formula  case  functional  longest distance from La to its first shell of neighbours [Å]  change in volume [%]
fergusonite LaNbO4  under 8 GPa  DFT (PBEsol)  2.510  -5.273